Computed values

cubic Sc2AgAu in Fm-3m by DFT (r2SCAN) → Drude plasma frequency 4.85 eV, rms electron group velocity at EF 5.35 ×10⁵ m/s, ρ·λ 11.5 ×10⁻¹⁶ Ω m²
tetragonal HfFeGe2 in P4/nmm by DFT (r2SCAN) → Drude plasma frequency 3.12 eV, rms electron group velocity at EF 3.99 ×10⁵ m/s, ρ·λ 22.2 ×10⁻¹⁶ Ω m², minimum plasma frequency 1.29 eV, maximum Drude plasma frequency 3.71 eV, resistivity–mean free path product along the best axis 16.0 ×10⁻¹⁶ Ω m²